Simulation summary

- NaAu(IO3)4 in P1: at 0 K, r2SCAN maximum clamped Pockels coefficient r^S 10.14 pm/V, constant-strain n³r normalised by the permittivity along the field for the most favourable direction 10.58 pm/V, maximum clamped electro-optic figure of merit n³r 87.5 pm/V
- rubidium thallium lead fluoride Rb2TlPb3F9 in P3c1: at 0 K, r2SCAN maximum clamped Pockels coefficient r^S 7.60 pm/V, constant-strain EO figure of merit n³r in the most favorable direction 37.1 pm/V, largest clamped electro-optic figure of merit n³r/ε with ε along the field 2.74 pm/V
- Ba(IO3)2 in Cm: at 0 K, r2SCAN+rVV10 maximum clamped Pockels coefficient r^S 9.89 pm/V, maximum clamped electro-optic figure of merit n³r 61.4 pm/V, constant-strain n³r normalised by the permittivity along the field for the most favourable direction 7.71 pm/V
- Y3Bi5O12 in I-43m: at 0 K, r2SCAN maximum clamped Pockels coefficient r^S 2.28 pm/V, constant-strain EO figure of merit n³r in the most favorable direction 24.4 pm/V, largest clamped electro-optic figure of merit n³r/ε with ε along the field 1.34 pm/V
- LiSi2N3 in Cmc21: at 0 K, r2SCAN maximum clamped Pockels coefficient r^S 0.74 pm/V, maximum clamped electro-optic figure of merit n³r 6.1 pm/V, largest clamped electro-optic figure of merit n³r/ε with ε along the field 0.64 pm/V
- Li2GeMoO6 in R3: at 0 K, r2SCAN maximum clamped Pockels coefficient r^S 15.18 pm/V, constant-strain EO figure of merit n³r in the most favorable direction 201.8 pm/V, largest clamped electro-optic figure of merit n³r/ε with ε along the field 4.34 pm/V
- strontium lead selenide Sr2PbSe3 in Immm: at 0 K, the Pockels tensor maximum clamped Pockels coefficient r^S 0.00 pm/V, largest clamped electro-optic figure of merit n³r/ε with ε along the field 0.00 pm/V, constant-strain EO figure of merit n³r in the most favorable direction 0.0 pm/V